Simulation summary

Task: estimate the r²SCAN result for Am₃CmZr₄O₁₄ [R3̄m].
Answer: formation energy -3.57 eV per atom

Task: estimate the r²SCAN result for the (001) face of Ca₃Au [Pnma] (terminated by 2 Ca over Ca).
Answer: surface energy 0.69 J/m²

Q: What does r2SCAN+U give for Mg3FeO4 [P-1]?
A: The electron density of states mass is 4.1 m_e, the effective density of conduction states at 300 K is 2.1e+20 per cm³, the distance to the next conduction band of its spin is 0.10 eV, the hole mass is 22 m_e, the hole density of states mass is 14 m_e and the effective density of valence states at 300 K is 1.4e+21 per cm³.

Task: estimate the r2SCAN+rVV10 result for the (100) face of BiSbO₃ [Pnnm] (terminated by Bi over Sb).
Answer: outer atoms move out from slab middle (Bi) 0.00 Å

Q: What does r2SCAN+rVV10 give for AgSn₂TeSe₃ [R3̄m]?
A: The shear modulus is 8.2 GPa, the Young's modulus is 23.4 GPa, the Poisson ratio is 0.42, the density is 6.11 g/cm³ and the hydrostatic bulk modulus is 49.8 GPa.

Task: estimate the r2SCAN+rVV10 result for Y₄InTe₃ [Cmmm].
Answer: mean Bader basin volume (Y) 17.5 Å³, mean Bader basin volume (In) 41.1 Å³ and mean Bader basin volume (Te) 41.3 Å³

Task: estimate the r²SCAN result for Sr2Ni2Ag [Immm].
Answer: width of hyperbolic range 0.00 eV and mean interband ε2 from 800 to 2500 nm 24

Q: What does strained cells' levels (r2SCAN, without spin-orbit coupling) give for ordered PbSe₀.₅S₀.₅ [R3̄m] (temperature: 900, bands: hse06, carriers: electrons, doping: 19)?
A: The electrons' deformation potential is 2.6 eV.

Task: estimate the r2SCAN+rVV10 result for C2/c Y₂MoO₆(100) grown on R3̄m cadmium cyanamide (011̄2).
Answer: work of separation 0.85 J/m², shortest distance across 2.24 Å and interface dipole 0.74 eV

Q: What does r²SCAN give for Y4ZnAl3 [P4/mmm]?
A: The field gradient Vzz (Zn) is 1.53 ×10²¹ V/m², the field gradient's asymmetry (Zn) is 0.00, the quadrupole coupling size (Zn) is 4.53 MHz and the highest NQR line (Zn) is 1.36 MHz.

Q: What does r2SCAN+rVV10 give for NbRhS₄ [Pmn2₁]?
A: The electrons per atom (filled shells, Rh 4d) is 7.7, the band centre from the valence band top (filled shells, Rh 4d) is -3.18 eV, the electrons per atom (filled shells, Nb 4d) is 3.9, the electrons per atom (filled shells, S 3p) is 4.4 and the band centre from the valence band top (filled shells, S 3p) is -3.14 eV.

Task: estimate the r²SCAN result for Ba₃CaPd [Cm].
Answer: shear modulus 7 GPa and Young's modulus 17 GPa

Task: estimate the r²SCAN result for YPt₂GaSi [P4/nmm].
Answer: bulk modulus 154 GPa

Q: What does r2SCAN shifted to the HSE06 gap give for johachidolite CaAlB₃O₇?
A: The refractive index at long wavelengths is 1.69, the electronic permittivity is 2.87, the refractive index at 589 nm is 1.70, the birefringence at long wavelengths is 0.002, the birefringence at 589 nm is 0.001 and the Abbe number is 95.
In the lab, it shows a refractive index of 1.717 (johachidolite, at 589 nm, single value).

Task: estimate the r2SCAN+rVV10 result for C2/m Lu2Si2O7(010) on Fd-3m Si(111), fit 2.
Answer: shortest distance across 1.72 Å

Q: What does r²SCAN give for Th₂Si₃ [P6/mmm]?
A: The shear modulus is 66 GPa and the Young's modulus is 162 GPa.

Task: estimate the r²SCAN result for La₂Au₄Ge₃Sb [P4̄m2].
Answer: states at the Fermi level per eV per atom of its element (La 5d) 0.60, states at the Fermi level per eV per atom of its element (La 4f) 0.13, states at the Fermi level per eV per atom of its element (Au 5d) 0.12, states at the Fermi level per eV per atom of its element (Ge 4s) 0.037, states at the Fermi level per eV per atom of its element (Ge 4p) 0.47 and states at the Fermi level per eV per atom of its element (Sb 5s) 0.086

Q: What does r²SCAN give for La3CuAl [C2/m]?
A: The elastic constant (C11) is 44.4 GPa, the elastic constant (C12) is 31.2 GPa, the elastic constant (C13) is 28.8 GPa, the elastic constant (C22) is 73.6 GPa, the elastic constant (C23) is 36.2 GPa and the elastic constant (C33) is 60.1 GPa.

Task: estimate the r²SCAN result for ordered Hf₀.₂₅Ti₀.₇₅Ga [Pmma].
Answer: field gradient Vzz (Hf) 9.44 ×10²¹ V/m², field gradient's asymmetry (Hf) 0.68, quadrupole coupling size (Hf) 769 MHz and highest NQR line (Hf) 157 MHz

Q: What does r2SCAN+U give for Ba₂CaCeGd₂Cu₂Ti₂O₁₄ [P4mm]?
A: The electrons per atom (filled shells, Gd 5d) is 1.2, the band centre from the valence band top (filled shells, Gd 5d) is -3.28 eV, the electrons per atom (filled shells, Gd 4f) is 7.1, the band centre from the valence band top (filled shells, Gd 4f) is -3.35 eV, the electrons per atom (filled shells, Cu 3d) is 9.2 and the band centre from the valence band top (filled shells, Cu 3d) is -4.07 eV.

Task: estimate the HSE result for RbEuF3 [R-3c].
Answer: calculated band gap 1.65 eV

Task: estimate the r²SCAN result for K₂RuOs₃O₁₂ [C2].
Answer: electrons per atom (filled shells, K 3p) 6.0, band centre from the Fermi level (filled shells, K 3p) -13.55 eV, electrons per atom (filled shells, Ru 4d) 5.7, band centre from the Fermi level (filled shells, Ru 4d) -4.17 eV, electrons per atom (filled shells, Os 5d) 5.1 and band centre from the Fermi level (filled shells, Os 5d) -5.32 eV

Task: estimate the r²SCAN result for HfZrCuIn [P4mm].
Answer: resistivity times mean free path along worst axis 26.1 ×10⁻¹⁶ Ω m²

Q: What does r²SCAN give for SrErIO₆ [P3̄1c]?
A: The mean electron effective mass is 0.71 electron masses.